First-principles data

crystal, symmetry, functional, hole Fröhlich mass [mₑ], electron Fröhlich mass [mₑ]
6H-SiC, P63mc, DFT-r2SCAN, 1.2, 0.76
CuPt-ordered In2AsP, -, DFT-r2SCAN, 0.35, 0.043
iron trigallide, P4_2/mnm, DFT-r2SCAN, 2.4, 1.0
wurtzite-derived beryllium silicon nitride, -, DFT-r2SCAN, 2.2, 0.49